| Compound | Symmetry | Functional | Result |
|---|---|---|---|
| Ca₃Zn₂Al₇ | R3̄m | r2SCAN | energy above hull 22 meV/atom; cohesive energy 3.18 eV/atom; states at Fermi level 0.35 per eV per atom; unenhanced Sommerfeld coefficient 10.0 mJ/(mol K²); density 3.08 g/cm³ |
| GdURu₂ | P4/mmm | r2SCAN | energy above hull 86 meV/atom; cohesive energy 5.87 eV/atom; states at Fermi level 0.62 per eV per atom; unenhanced Sommerfeld coefficient 5.84 mJ/(mol K²); density 12.53 g/cm³; formation energy with spin-orbit coupling -0.393 eV/atom |
| Rh₂Ir₉Pt | P4/mmm | r2SCAN | energy above hull 42 meV/atom; cohesive energy 6.70 eV/atom; states at Fermi level 1.07 per eV per atom; unenhanced Sommerfeld coefficient 30.2 mJ/(mol K²); density 20.76 g/cm³; formation energy with spin-orbit coupling 0.013 eV/atom |
| Y₆GeP₂Se₃ | C2/m | r2SCAN | energy above hull 1 meV/atom; cohesive energy 5.49 eV/atom; states at Fermi level 0.29 per eV per atom; unenhanced Sommerfeld coefficient 8.3 mJ/(mol K²); density 5.23 g/cm³ |
| BaY3Ru | P63/mmc | r2SCAN | energy above hull 58 meV/atom; cohesive energy 4.32 eV/atom; states at Fermi level 0.79 per eV per atom; unenhanced Sommerfeld coefficient 9.35 mJ/(mol K²); density 4.94 g/cm³ |
| Ca₆Si₅N₂ | Pmmn | r2SCAN | energy above hull 44 meV/atom; cohesive energy 4.30 eV/atom; states at Fermi level 0.12 per eV per atom; unenhanced Sommerfeld coefficient 3.6 mJ/(mol K²); density 2.48 g/cm³ |
| V₃Cr₅ | P4/mmm | r2SCAN | energy above hull 28 meV/atom; cohesive energy 3.90 eV/atom; states at Fermi level 0.72 per eV per atom; unenhanced Sommerfeld coefficient 13.60 mJ/(mol K²); density 6.72 g/cm³ |
| Co₂O(PO₄) | I4₁/amd | r2SCAN | energy above hull 27 meV/atom; cohesive energy 5.13 eV/atom; states at Fermi level 0.15 per eV per atom; unenhanced Sommerfeld coefficient 2.88 mJ/(mol K²); density 4.43 g/cm³ |